Simulation summary

Fm-3m Pt(100) on R-3m B6O(0001), fit 3; r2SCAN+rVV10 with HSE06 band edges (remark: this method failed a lab check: a barrier's change between two metals on one substrate); barrier height Φ_Bn: 0.924 eV; barrier height Φ_Bp: 1.88 eV
Ag1 Cs1 S3 Te1 in P21/c; PBEsol; lowest zone-centre optic mode frequency (negative when imaginary): 27.41 cm^-1